Compound  Space group  Theory  Remark  Magnetic moment per formula unit [μB]
ZrHf$_2$NaN$_4$  R3m  r²SCAN+rVV10  -  0.00
RhGdO$_3$  Cmcm  r²SCAN  the magnetic order is undecided  0.00